Task: estimate the DFT (LDA) result for GaAlN2 (space group P3m1).
Answer: cell volume V 42.81 Å³, number of formula units Z 1 and volume per atom 10.70 Å³

Task: estimate the PET-OMat-S (machine-learned potential) result for TiWN2 (space group R-3m).
Answer: cell volume V (hexagonal axes, 12 atoms) 119.4 Å³